DFT results

## trigonal KIrSe2 in P-3m1
r2SCAN results
energy to give off solid Se: 0.76 eV per Se atom
mass that the first step gives off as Se: 30.4 %

## orthorhombic Cd4TeSe3 in Pmm2
r2SCAN+rVV10 results
energy to give off solid Se: 1.43 eV per Se atom